| crystal | space group | theory | result |
|---|---|---|---|
| chalcopyrite AgGaS2 | I-42d | PET-OMAD-S (machine-learned potential) | volume of the unit cell 335.4 Å³; number of formula units Z 4 |
| α-BaZrP2O8 | C2/m | r²SCAN | volume of the unit cell (24 atoms) 360.7 Å³ |
| Si3C2Ge | P3m1 | SCAN | unit cell volume 156.1 Å³; number of formula units Z 2 |
| hafnium iridium silicide HfIrSi | Pnma | MACE-MPA-0 (machine-learned potential) | unit cell volume (Z = 4) 191.3 Å³ |
| ScZn2SbO6 | R3 | HSE | unit cell volume (hexagonal axes) 332.4 Å³; number of atoms in the cell 30; volume per atom 11.08 Å³ |
| scandium hafnium nitride ScHfN2 | P63/mmc | HISS | cell volume V (Z = 2) 91.47 Å³; volume per atom 11.43 Å³ |
| scandium indium nitride Sc5InN6 | C2/m | SevenNet-0+D3(BJ) (machine-learned potential) | unit cell volume (Z = 2) 272.3 Å³ |
| layered perovskite Ti3La2Li2O10 | - | PET-OMAD-S (machine-learned potential) | unit-cell volume 389.0 Å³; number of atoms in the cell 34 |